According to r²SCAN+rVV10, NiAl(110) on C-ended WC(0001) (tungsten carbide structure) has a work of interfacial separation per unit area of 5.05 J m⁻², a work of adhesion (capped at twice the metal surface energy) of 4.00 J m⁻², a Young's contact angle of 0 ° and an equilibrium interface separation d_eq of 1.39 Å.